At the DFT-r2SCAN level, Ba2TaP3 (Pnma) shows a net magnetic moment of 0.00 μB per formula unit.